DFT results

Li₆ZnI₈ (space group Fm3̄m)
functional: r2SCAN + spin-orbit coupling
magnitude of the valence-band spin splitting: 0.00 meV
VB spin-splitting coefficient α: 0.00 eV Å
CB spin splitting: 0.00 meV
spin-splitting coefficient α for conduction electrons: 0.00 eV Å

C₉H₁₀N₄O₂ (space group P1̄)
functional: r2SCAN + spin-orbit coupling
magnitude of the valence-band spin splitting: 0.00 meV
VB spin-splitting coefficient α: 0.00 eV Å
CB spin splitting: 0.00 meV
spin-splitting coefficient α for conduction electrons: 0.00 eV Å

MgZnO₂ (space group P3m1)
functional: r2SCAN + spin-orbit coupling
magnitude of the valence-band spin splitting: 0.00 meV
CB spin splitting: 0.00 meV

Fr2Pt3Te4 (space group Fmmm)
functional: r2SCAN + spin-orbit coupling
magnitude of the valence-band spin splitting: 0.00 meV
VB spin-splitting coefficient α: 0.00 eV Å
CB spin splitting: 0.00 meV
spin-splitting coefficient α for conduction electrons: 0.00 eV Å